| compound | space group | case | theory | defect formation energy at the valence band maximum (q = +2) [eV] | defect formation energy at the valence band maximum (q = 0) [eV] | defect formation energy at the valence band maximum (q = -1) [eV] | defect formation energy at the valence band maximum (q = -2) [eV] |
|---|---|---|---|---|---|---|---|
| Ag7PS6 | P213 | S vacancy, site 4a at 0.97 0.97 0.97, in the growth that favours it most | r2SCAN with HSE06 band edges | -0.43 | 0.78 | 3.09 | 4.97 |